Calculated properties

r2SCAN+rVV10 run on ordered AgSe0.5S0.5 [P-4m2] finished: ωp (E ∥ a) = 4.67 eV, unscreened plasma frequency along b = 4.67 eV, c-axis plasma frequency = 3.78 eV, largest principal value of the plasma frequency tensor = 4.67 eV